We ran r2SCAN+rVV10 with HSE06 band edges on Fm-3m RaF2(110) on I-42d AgAlTe2(101) and found that its valence-band edge of RaF2 above that of AgAlTe2 is -3.81 eV and its conduction-band edge of RaF2 above that of AgAlTe2 is 2.03 eV. We ran r2SCAN+rVV10 on Zn2SnSe4 [I-42m] (at 600 K) and found that its size of cubic forces relative to harmonic forces in per cent for classical thermal motion is 27, its percentage contribution of four-phonon processes to the scattering of heat-carrying phonons is 17 and its percentage of lattice thermal conductivity from wave-like tunnelling is 4. We ran r2SCAN+rVV10 on C12H20Ca2CuN6O22 [P-1] and found that its total magnetic moment per atom is 0.0 Bohr magnetons per atom. When Sr5Ti2N6 [C2/c] is calculated with r2SCAN, the E_hull is 35 meV per atom, the crystal binding energy relative to isolated atoms is 4.89 eV/atom and the D_calc is 4.27 g/cm^3. When Tl3Co(NO2)6 (thallium(I) hexanitrocobaltate(III)) [Fm-3] is calculated with r2SCAN+U, the dNN(N–O) is 1.24 Å, the dNN(Co–N) is 1.95 Å and the dNN(Tl–O) is 2.99 Å. When a phosphorus atom occupying a silicon lattice site in chalcopyrite cadmium silicon diarsenide is calculated with r2SCAN with HSE06 band edges (remark: further charges may be stable), the ZPL energy for hole capture by the -1 charge state is 1.12 eV and the classical hole capture barrier from the configuration coordinate diagram (initial charge -1) is 0.01 eV. When BaPr2FeS5 [I4/mcm] is calculated with r2SCAN, the Vzz(Ba) is -3.95 ×10²¹ V/m², the EFG asymmetry (Ba) is 0.00, the Ba quadrupolar coupling constant CQ (absolute value) is 22.5 MHz, the Ba NQR frequency ν_NQR (highest line) is 11.3 MHz, the Vzz(Fe) is -4.22 ×10²¹ V/m² and the EFG asymmetry (Fe) is 0.00. We ran r2SCAN on ZrRu4Zn2Ge [P4/mmm] and found that its average interband ε₂ between 800 and 2500 nm is 36. We ran r2SCAN on the (001) facet of CoPd2Ni5 [Immm] (d_slab = 7.5 Å) and found that its total magnetic moment per atom is 0.8 Bohr magnetons per atom. We ran r2SCAN+rVV10 on F-43m InP(111)A on R3m InSe(0001), fit 2 and found that its ideal work of separation (W_sep) is 0.384 J/m², its minimum interfacial distance is 3.09 Å and its interface dipole (ID) is -0.0308 eV. When PaOBrCl [R3m] is calculated with r2SCAN+rVV10, the spin polarization P of the electric current is 100 %. We ran r2SCAN on LaPt2ZnGa [I-4m2] and found that its wavelength of the reflectance dip is 520 nm and its reflectivity at the dip is 36 %. When Mn2Ga2Se5 [P-3m1] (absolute temperature 300 K) is calculated with r2SCAN+rVV10, the median group velocity of heat-carrying phonons along the direction of highest thermal conductivity is 1.7 km s⁻¹ and the median relaxation time of heat-carrying phonons along the highest-κ direction is 8.9 ps. When Ca6As3O [Cmc21] is calculated with r2SCAN+rVV10, the dNN(Ca–O) is 2.21 Å and the dNN(Ca–As) is 2.88 Å. When Fm-3m La(100) on P63mc BeO(10-10) is calculated with r2SCAN+rVV10, the minimum interfacial distance is 2.63 Å and the interface dipole (ID) is -0.0663 eV. When MgNiO2 [P42/mmc] is calculated with Boltzmann equation in r2SCAN+U, the mean relative phonon linewidth at room temperature (BTE, r2SCAN+U) is 1.01 %.